DFT results

## TaVSi (P-62m)
r2SCAN meta-GGA results
D(EF) with spin-orbit interaction: 0.25 per eV per atom
atomization energy per atom with SOC: 6.22 eV/atom

## Sr₂Pt₄Ga₃Sb (P4̄m2, tetragonal)
r2SCAN meta-GGA results
D(EF) with spin-orbit interaction: 0.37 per eV per atom

## LaBi₂F₁₁ (Ibam, orthorhombic)
r2SCAN meta-GGA results
D(EF) with spin-orbit interaction: 0.08 per eV per atom

## SrCa₄Ir (Immm, orthorhombic)
r2SCAN meta-GGA results
D(EF) with spin-orbit interaction: 0.78 per eV per atom

## Th3P4-type Nd₃Te₄
r2SCAN+rVV10 results
D(EF) with spin-orbit interaction: 0.67 per eV per atom

## Sr2Pt5Zn5 (Pmmm)
r2SCAN meta-GGA results
D(EF) with spin-orbit interaction: 0.32 per eV per atom

## SrLaPd2Sb2 (P-3m1)
r2SCAN+rVV10 results
D(EF) with spin-orbit interaction: 0.26 per eV per atom

## Zr₄Re₂N (Fd3̄m, cubic)
r2SCAN meta-GGA results
D(EF) with spin-orbit interaction: 0.53 per eV per atom